DFT results

* MnFeCoGe [No. 216]: r²SCAN cell volume V 182.4 Å³, number of formula units Z 4, volume per atom 11.40 Å³